Crystal & Space group & Method & Volume of the conventional unit cell [Å³] & Number of formula units Z \\
\hline
YScAlN3 & I4mm & PBE & 144.1 & 2 \\